1. SrNb0.75Ge0.25O3 in Pm-3m, random alloy: r2SCAN average first-neighbour Nb–O interatomic distance 2.02 Å, average first-neighbour Ge–O interatomic distance 1.99 Å
2. CoIrAl9 in P21/c, random alloy: r2SCAN average first-neighbour Co–Al interatomic distance 2.45 Å, average first-neighbour Ir–Al interatomic distance 2.54 Å